Compound	Symmetry	Case	Functional	Remark	Result
celestite (SrSO<sub>4</sub>)	-	oxygen-site nitrogen, Wyckoff 8d, x = 0.08, y = 0.02, z = 0.81, optimal growth conditions for forming this defect	r²SCAN with HSE06 band edges	-	defect formation energy ΔH<sub>D</sub>,q (q = +3, E<sub>F</sub> = E<sub>V</sub>) 1.21 eV; defect formation energy ΔH<sub>D</sub>,q (q = +2, E<sub>F</sub> = E<sub>V</sub>) 0.69 eV; defect formation energy ΔH<sub>D</sub>,q (q = +1, E<sub>F</sub> = E<sub>V</sub>) 2.03 eV; defect formation energy ΔH<sub>D</sub>,q (q = 0, E<sub>F</sub> = E<sub>V</sub>) 3.62 eV; defect formation energy ΔH<sub>D</sub>,q (q = -1, E<sub>F</sub> = E<sub>V</sub>) 6.34 eV
ZnIn<sub>2</sub>Te<sub>3</sub>Se	#1	indium-site tin, 1a site, fractional coordinates 0.24, 0.76, 0.48, growth limit where the defect forms most readily	r²SCAN+rVV10 with HSE06 band edges	-	energy of defect formation with the Fermi level at the gap centre 0.61 eV
InMoF6	Fm-3m	-	r²SCAN+U	-	rigidity modulus 36.6 GPa; E 97.8 GPa; transverse contraction ratio 0.34; density 3.84 g/cm³; B 99.9 GPa; universal anisotropy 9.4
CoFe<sub>2</sub>O<sub>4</sub>	#74	-	r²SCAN+U	-	theoretical bandgap 1.43 eV
Cu<sub>2</sub>Si	#139	-	r²SCAN	-	theoretical bandgap 0.00 eV
LiCo<sub>2</sub>GaO<sub>4</sub>	#121	-	r²SCAN	-	maximum site-projected spin moment 2.430 μB
Ta<sub>4</sub>NbW	#123	-	r²SCAN	-	elastic constant C<sub>11</sub> 318 GPa; elastic constant C<sub>12</sub> 159 GPa; elastic constant C<sub>13</sub> 164 GPa; elastic constant C<sub>33</sub> 304 GPa; elastic constant C<sub>44</sub> 58.5 GPa; elastic constant C<sub>66</sub> 50.3 GPa
Fr<sub>3</sub>Pt<sub>2</sub>O<sub>4</sub>	#63	-	r²SCAN	-	heat of formation -1.12 eV per atom
Ga4SnSb2Se	I-42m	(001) surface, ending in half a plane of Ga over SnSe, from the bulk band edges	HSE	-	conduction band minimum below the vacuum level 3.91 eV
Y2CoPt	P4/mmm	on the lattice of Y2CoNi	r²SCAN	-	net spin moment 0.18 μB per atom
TiPo	#194	-	r²SCAN	-	DOS at the Fermi level (SOC included) 0.49 per eV per atom
Cu<sub>2</sub>OCl<sub>2</sub>	#70	-	HSE	-	theoretical direct band gap 3.14 eV
C<sub>4</sub>H<sub>6</sub>CuO<sub>6</sub>	#14	-	r²SCAN+rVV10	-	in-plane effective mass of holes 11 m_0; density-of-states mass m<sub>d</sub>* for holes 9.4 m_0; effective valence band density of states (300 K) 7.2e+20 cm^-3; valence-band separation E<sub>v1</sub> − E<sub>v2</sub> within the VBM spin channel 0.00 eV; energy offset to the valence-band maximum of the other spin channel 0.08 eV
C<sub>8</sub>H<sub>10</sub>Br<sub>2</sub>MnN<sub>4</sub>O<sub>2</sub>	#15	-	r²SCAN+rVV10 and HSE06	-	ε<sub>∞</sub> 3.04; ε<sub>ion</sub> 1.94; real part of the refractive index 1.74; birefringence 0.121; reflectance in the transparent region below the gap 0.073; clamped-ion polarisability 29.0 Å³ per formula unit
NaCl-type BaTe	-	tellurium self-interstitial, at the allowed chemical potentials that minimize its formation energy	r²SCAN+rVV10 with HSE06 band edges	-	energy of defect formation with the Fermi level at the gap centre 1.69 eV
CuGa<sub>2</sub>Cl<sub>8</sub>	#14	-	r²SCAN+rVV10	-	formation energy relative to the convex hull 0.0 meV/atom; crystal binding energy relative to isolated atoms 3.10 eV per atom; density 2.89 g/cm³
Sr2Mg12Au7	P-6	-	r²SCAN	-	heat of formation -0.57 eV per atom
Rb<sub>2</sub>OSeCl<sub>4</sub>	#63	-	r²SCAN+rVV10 shifted to the HSE06 gap	-	refractive index along the a axis at 589 nm 2.07; index of refraction along b at a wavelength of 589 nm 1.72; real part of the refractive index for E ∥ c at 589 nm 2.04
TbHg	#221	-	r²SCAN	-	elastic constant C<sub>11</sub> 98.6 GPa; elastic constant C<sub>12</sub> 61.7 GPa; elastic constant C<sub>44</sub> 36.9 GPa
Hf2Rh	I4/mmm	-	PBEsol+DMFT	-	largest lasting magnetic moment of any d shell in the paramagnetic regime 0.073 μB; highest instantaneous on-site magnetic moment of the d electrons 1.221 μB; quasiparticle mass renormalisation 1.048
Ca<sub>5</sub>(BO<sub>3</sub>)<sub>3</sub>F	#8	(11-1)-oriented surface, outermost layer Ca<sub>2</sub>OF, subsurface O, from the bulk band edges	HSE	-	E<sub>vac</sub> − E<sub>VBM</sub> 6.01 eV
Tb<sub>3</sub>Fe<sub>5</sub>O<sub>12</sub>	#230	-	rVV10	-	heat of formation -2.36 eV per atom
Y<sub>2</sub>ScRu	#44	-	r²SCAN	-	interstitial electron count per f.u. 0.04
Fe<sub>3</sub>SnV<sub>2</sub>(PO<sub>4</sub>)<sub>6</sub>	#1	-	HSE	-	theoretical direct band gap 0.53 eV
I-42d CuInS<sub>2</sub>(110) covered by P2<sub>1</sub>/m Bi<sub>2</sub>In<sub>4</sub>S<sub>9</sub>(001)	-	-	r²SCAN+rVV10 with HSE06 band edges	-	valence band offset of Bi<sub>2</sub>In<sub>4</sub>S<sub>9</sub> with respect to CuInS<sub>2</sub> -0.718 eV; conduction band offset of Bi<sub>2</sub>In<sub>4</sub>S<sub>9</sub> with respect to CuInS<sub>2</sub> 0.398 eV
C<sub>7</sub>H<sub>3</sub>Cl<sub>2</sub>NO	#2	-	HSE	-	theoretical bandgap 4.03 eV
Ca2GaIrO6	C2/m	-	PBEsol+U	without LO-TO splitting	top zone-centre optical mode 757 cm⁻¹
Sr8Ga2Ge	C2/m	-	r²SCAN	-	V/N 37.9 Å³ per atom
PdO<sub>2</sub>	#164	-	HSE06+BSE	-	n<sub>BSE</sub>(589 nm) 3.676
RbKCu2F8	I-4	-	r²SCAN	-	m<sub>e</sub>* 3.80 m_0
La<sub>2</sub>Ir<sub>4</sub>PdGe<sub>3</sub>	#115	-	r²SCAN	-	electron occupation of the 4d subshell per palladium atom 9.2; DOS-weighted average of E − E<sub>F</sub> over occupied Pd 4d states -3.19 eV; electron occupation of the 4s subshell per germanium atom 1.4; DOS-weighted average of E − E<sub>F</sub> over occupied Ge 4s states -9.47 eV; electron occupation of the 4p subshell per germanium atom 2.8; DOS-weighted average of E − E<sub>F</sub> over occupied Ge 4p states -4.08 eV
YAgBr<sub>4</sub>	#12	-	r²SCAN+rVV10	-	average Ag Bader charge 0.51 e; average Y Bader charge 2.09 e; average Br Bader charge -0.65 e